Computed values

SrCuAs(10-10) [P63/mmc] deposited on ZnSe2(100) [Pa-3] / r²SCAN+rVV10 / work per unit area to separate the interface into two free surfaces 0.87 J m-2 / shortest nearest-neighbor distance across the interface 2.36 angstrom / interface dipole potential step ΔV -0.54 eV
P-3m1 TiSe2(0001) on Fm-3m Cs2TeCl6(111) / r²SCAN+rVV10 (remark: this method failed a lab check: work of separation) / work per unit area to separate the interface into two free surfaces 0.222 J m-2
wurtzite-structured GaN(11−20)/Cu3Au(111) interface / r²SCAN+rVV10 (remark: this method failed its lab check) / reversible work per unit area to separate the interface into two free surfaces 1.57 J m-2 / work of adhesion Wad (at most 2γ_metal) 1.57 J m-2 / contact angle θ 92 degrees
NiSi2(111) [Fm-3m] deposited on LiGa(111) [Fd-3m] / r²SCAN+rVV10 / work per unit area to separate the interface into two free surfaces 1.44 J m-2 / shortest nearest-neighbor distance across the interface 2.50 angstrom / contact potential difference Φ(NiSi2) − Φ(LiGa) 1.43 eV
SiO2(101) [P41212] deposited on As2Te3(100) [C2/m] / r²SCAN+rVV10 / work per unit area to separate the interface into two free surfaces 0.804 J m-2 / shortest nearest-neighbor distance across the interface 1.85 angstrom / interface dipole potential step ΔV 1.21 eV
CuAlS2(110) [I-42d] deposited on Lu2Sn2O7(110) [Fd-3m] / r²SCAN+rVV10 / work per unit area to separate the interface into two free surfaces 1.12 J m-2 / shortest nearest-neighbor distance across the interface 1.77 angstrom / interface dipole potential step ΔV 1.62 eV
YNi2(100) [Fd-3m] deposited on Na2HgO2(001) [I4/mmm] / r²SCAN+rVV10 (remark: this method failed a lab check: work of separation) / work per unit area to separate the interface into two free surfaces 2.87 J m-2
anti-CdI2-structured Ta2C(01−11)/Pt(111) interface / r²SCAN+rVV10 (remark: this method failed its lab check) / reversible work per unit area to separate the interface into two free surfaces 4.80 J m-2 / work of adhesion Wad (at most 2γ_metal) 4.20 J m-2 / contact angle θ 0 degrees
CoPt(100) [P4/mmm] deposited on La2BiO2(101) [I4/mmm] / r²SCAN+rVV10 / work per unit area to separate the interface into two free surfaces 2.31 J m-2 / shortest nearest-neighbor distance across the interface 2.34 angstrom / contact potential difference Φ(CoPt) − Φ(La2BiO2) 1.31 eV
Li3PO4(101) [Pnma] deposited on BaHfN2(001) [P4/nmm] / r²SCAN+rVV10 / work per unit area to separate the interface into two free surfaces 0.926 J m-2 / shortest nearest-neighbor distance across the interface 1.91 angstrom / interface dipole potential step ΔV 0.549 eV
NaCl(100) [Fm-3m] deposited on Cu2ZnSnS4(100) [I-4] / r²SCAN+rVV10 / work per unit area to separate the interface into two free surfaces 0.212 J m-2 / shortest nearest-neighbor distance across the interface 2.87 angstrom / interface dipole potential step ΔV -0.0862 eV
C2/m TaSb2(001) on 6H SiC(0001)B / r²SCAN+rVV10 (remark: this method failed a lab check: work of separation) / work per unit area to separate the interface into two free surfaces 3.48 J m-2
Na2O(111) [Fm-3m] deposited on BaCu2O2(112) [I41/amd] / r²SCAN+rVV10 / work per unit area to separate the interface into two free surfaces 0.572 J m-2 / shortest nearest-neighbor distance across the interface 2.06 angstrom / interface dipole potential step ΔV -1.77 eV
Sb2Te3(0001) [R-3m] deposited on ZnPtF6(01-12) [R-3] / r²SCAN+rVV10 / work per unit area to separate the interface into two free surfaces 0.32 J m-2 / shortest nearest-neighbor distance across the interface 2.87 angstrom / interface dipole potential step ΔV -1.86 eV
P63/mmc Sm(0001) on R3c LiTaO3(11-20) / r²SCAN+rVV10 (remark: this method failed a lab check: work of separation) / work per unit area to separate the interface into two free surfaces 2.21 J m-2
BAs(110) [F-43m] deposited on BeS(110) [F-43m] / r²SCAN+rVV10 / work per unit area to separate the interface into two free surfaces 2.10 J m-2 / shortest nearest-neighbor distance across the interface 1.98 angstrom / interface dipole potential step ΔV 0.954 eV